Cu1 Ni1 (space group Pmmn) / r2SCAN meta-GGA / Ni 3d contribution to N(E$_{F}$) in states per eV per Ni atom: 1.43 / Cu 3d contribution to N(E$_{F}$) in states per eV per Cu atom: 0.15
F6 Rb1 Te1 (space group R-3m) / r2SCAN meta-GGA / average atomic basin volume of rubidium from Bader analysis: 25.8 Å3 / average atomic basin volume of tellurium from Bader analysis: 10.4 Å3 / average atomic basin volume of fluorine from Bader analysis: 17.1 Å3
Zr4PtCu (space group P4/mmm) / r2SCAN meta-GGA / N(E$_{F}$): 0.60 per eV per atom
NaPaS3 (space group R-3) / r2SCAN+rVV10 / average Na Bader charge: 0.87 e / average Pa Bader charge: 2.36 e / average S Bader charge: -1.08 e
Hg1 Te2 Zn1(010) slab (space group Pmc2$_{1}$), top layer HgTe, then Zn, from the bulk band edges / HSE06 hybrid DFT / surface electron affinity: 4.3 eV
Br3 H2 Tl1 (space group C2/c) / r2SCAN shifted to the HSE06 gap with spin–orbit coupling / long-wavelength refractive index: 2.04 / high-frequency dielectric constant ε$_{∞}$: 4.16 / refractive index n (λ = 589 nm): 2.12 / birefringence Δn at long wavelengths: 0.276 / birefringence Δn at 589 nm: 0.308 / Abbe number V$_{d}$: 19
RbAl(NH2)4 (space group P4/n), holes / r2SCAN with spin–orbit coupling (remark: The holes are so heavy that they may hop rather than move in bands, which the calculation assumes) / peak τ-scaled power factor σS²/τ at room temperature: 12 ×10¹⁰ W/(m K² s) / peak τ-scaled power factor σS²/τ at 600 K: 17 ×10¹⁰ W/(m K² s) / peak τ-scaled power factor σS²/τ at 900 K: 17 ×10¹⁰ W/(m K² s)
Ag1 Cd2 Cu3 Se4 Si2 Te4 (space group C2) / r2SCAN+D4 (remark: doubtful: it includes the strain energy of another functional's geometry) / formation enthalpy: -0.3 eV per atom
Al1 Cr1 La3 S7 (space group P2$_{1}$) / r2SCAN and PBEsol+U / total (electronic + ionic) dielectric constant: 20
I2 Nb1 S2 (space group C2/m) / r2SCAN+rVV10 / formation enthalpy: -0.8 eV per atom
ScTi2B6 (space group P6/mmm), spin-orbit: if heavy / phonons alone in r2SCAN, at 300 K / intrinsic (phonon-limited) resistivity ρ$_{e}$-ph at room temperature (r²SCAN plus SOC correction, if any): 7.88 μΩ cm / electron λ$_{mfp}$ (300 K, r2SCAN, any SOC correction applied): 23.0 nm
CaEu2MoO6 (space group P21/c) / r2SCAN meta-GGA / average atomic basin volume of calcium from Bader analysis: 10.9 Å3 / average atomic basin volume of europium from Bader analysis: 16.7 Å3 / average atomic basin volume of molybdenum from Bader analysis: 8.9 Å3 / average atomic basin volume of oxygen from Bader analysis: 13.5 Å3
C$_{6}$H$_{10}$CdCl$_{4}$N$_{2}$ (space group P2$_{1}$/c) / r2SCAN+rVV10 / energy above hull (E$_{hull}$): 124 meV/atom / E$_{coh}$: 4.19 eV per atom / density: 2.19 g/cm3
Mg3 O4 Zn1 (space group Pmmm), electrons as charge carriers / HSE06 with spin–orbit coupling / peak τ-scaled power factor σS²/τ at room temperature: 2.4 ×10¹⁰ W/(m K² s) / peak τ-scaled power factor σS²/τ at 600 K: 6.6 ×10¹⁰ W/(m K² s) / peak τ-scaled power factor σS²/τ at 900 K: 12 ×10¹⁰ W/(m K² s)
Ag3 F6 In1 (space group P2$_{1}$/c) / r2SCAN shifted to the HSE06 gap / long-wavelength refractive index: 1.67 / high-frequency dielectric constant ε$_{∞}$: 2.77 / refractive index n (λ = 589 nm): 1.69 / birefringence Δn at long wavelengths: 0.019 / birefringence Δn at 589 nm: 0.021 / absorption threshold for vertical transitions at α = 1 μm⁻¹: 3.36 eV
Ba1 Ni1 Zn2 (space group R-3m) / DFT (PBEsol) / lowest zone-center optical phonon frequency (negative if imaginary): 51.30 cm⁻¹ / phonon contribution to the basal-plane electrical resistivity at room temperature: 26.56 μΩ cm / ρ$_{ph}$(300 K) along c: 101.8 μΩ cm / e-ph coupling constant: 0.655 / electronic MFP λ$_{e}$ (T = 300 K): 4.128 nm
P-6m2 ZrTe (10-10)/P-4m2 Si$_{3}$Ge (110) [diamond structure (100)] stack / r2SCAN+rVV10 / minimum distance across the interface d$_{min}$: 2.68 Å / interface dipole potential step ΔV: -0.14 eV
strontium metaborate (SrB$_{2}$O$_{4}$) (space group Pbcn) / HSE06 hybrid DFT / magnetic moment per atom: 0.0 Bohr magnetons per atom
Hg1 O8 Ru1 S2 (space group P-1) / r2SCAN shifted to the HSE06 gap / long-wavelength refractive index: 2.31 / high-frequency dielectric constant ε$_{∞}$: 5.35 / birefringence Δn at long wavelengths: 0.705 / birefringence Δn at 589 nm: 0.838 / absorption threshold for vertical transitions at α = 1 μm⁻¹: 1.49 eV
As1 La5 Sb4 (space group I4/mmm) / r2SCAN+rVV10 / total DOS at the Fermi energy calculated with SOC: 0.08 per eV per atom
B1 O12 S3 Y1 (space group C2/c), O self-interstitial (O$_\text{i}$) / r2SCAN with HSE06 band edges / ε(2+/+) − E$_{v}$: 0.20 eV / E$_{c}$ − ε(2+/+): 7.37 eV / ε(+/0) − E$_{v}$: 1.58 eV / E$_{c}$ − ε(+/0): 5.98 eV / ε(0/-) − E$_{v}$: 3.48 eV / E$_{c}$ − ε(0/-): 4.09 eV
Nb2 Ta7 (space group P-3m1) / r2SCAN meta-GGA / Ta 5d contribution to N(E$_{F}$) in states per eV per Ta atom: 1.05 / Nb 4d contribution to N(E$_{F}$) in states per eV per Nb atom: 1.02
IrTeSe (space group P3m1) / r2SCAN+rVV10 / avg. Im ε$_{inter}$ for λ from 800 to 2500 nm: 27
Ag1 B1 Hg2 Se4 (space group I-4), p-type transport / r2SCAN with spin–orbit coupling (remark: The undoped crystal's own electrons and holes change the coefficient by 10 μV/K or more up to 10¹⁸ per cm³ at 300 K, up to 10¹⁹ at 600 K and up to 10²⁰ at 900 K, and the second set's often at heavier doping and lower temperature too. Those values, of which some even have their sign reversed, hang on the gap, and on giving electrons and holes the same relaxation time. r2SCAN usually makes a gap too narrow. HSE06 gives these bands a gap of 0.59 eV) / thermopower at 900 K for a doping level of 1e+18 cm⁻³: -78 uV/K / thermopower at 900 K for a doping level of 1e+19 cm⁻³: -16 uV/K / thermopower at 900 K for a doping level of 1e+20 cm⁻³: 278 uV/K / thermopower at 900 K for a doping level of 1e+21 cm⁻³: 170 uV/K